DFT results

Mg3Ag7In2 (space group I4/mmm) / r2SCAN / reflectance (λ = 450 nm) 71 % / reflectance (λ = 550 nm) 61 % / reflectance (λ = 633 nm) 52 % / reflectance (λ = 650 nm) 51 %
Mg12In3Al (space group P4/mmm) / r2SCAN / reflectance (λ = 450 nm) 84 % / reflectance (λ = 550 nm) 81 % / reflectance (λ = 633 nm) 83 % / reflectance (λ = 650 nm) 84 %
TlMo3Se3 (space group P6_3/m) / r²SCAN+rVV10 / reflectance (λ = 450 nm) 44 % / reflectance (λ = 550 nm) 46 % / reflectance (λ = 633 nm) 41 % / reflectance (λ = 650 nm) 40 %
Sc5Mg2Cu2Ag (space group P4/mbm) / r2SCAN / reflectance (λ = 450 nm) 48 % / reflectance (λ = 550 nm) 52 % / reflectance (λ = 633 nm) 54 % / reflectance (λ = 650 nm) 54 %
La4ZnIn3 (space group P4/mmm) / r2SCAN / reflectance (λ = 450 nm) 58 % / reflectance (λ = 550 nm) 64 % / reflectance (λ = 633 nm) 57 % / reflectance (λ = 650 nm) 57 %
MoMnRuAl (space group F-43m) / r2SCAN / reflectance (λ = 450 nm) 56 % / reflectance (λ = 550 nm) 55 % / reflectance (λ = 633 nm) 58 % / reflectance (λ = 650 nm) 57 %
La2B3C2 (space group Cmmm) / r2SCAN / reflectance (λ = 450 nm) 39 % / reflectance (λ = 550 nm) 37 % / reflectance (λ = 633 nm) 38 % / reflectance (λ = 650 nm) 39 %
LaAuGa (space group Imm2) / r2SCAN / reflectance (λ = 450 nm) 52 % / reflectance (λ = 550 nm) 52 % / reflectance (λ = 633 nm) 54 % / reflectance (λ = 650 nm) 53 %
Fe3Sn (space group I4/mmm) / r2SCAN / reflectance (λ = 450 nm) 50 % / reflectance (λ = 550 nm) 48 % / reflectance (λ = 633 nm) 53 % / reflectance (λ = 650 nm) 55 %
Ca6As3O2 (space group I4/mmm) / r2SCAN / reflectance (λ = 450 nm) 20 % / reflectance (λ = 550 nm) 16 % / reflectance (λ = 633 nm) 12 % / reflectance (λ = 650 nm) 11 %
LaOs4As12 (space group Im-3) / r2SCAN / reflectance (λ = 450 nm) 48 % / reflectance (λ = 550 nm) 45 % / reflectance (λ = 633 nm) 45 % / reflectance (λ = 650 nm) 46 %
BaCaMg2Au4 (space group R-3m) / r2SCAN / reflectance (λ = 450 nm) 58 % / reflectance (λ = 550 nm) 60 % / reflectance (λ = 633 nm) 62 % / reflectance (λ = 650 nm) 64 %